Simulation summary

Formula & Functional & Interfacial work of separation [J/m²] & Shortest interatomic distance across the interface [Å] & Interfacial contact potential [eV] \\
\hline
VN(100) grown on ZrRu(100) & r2SCAN+rVV10 & 3.42 & 2.21 & -0.50 \\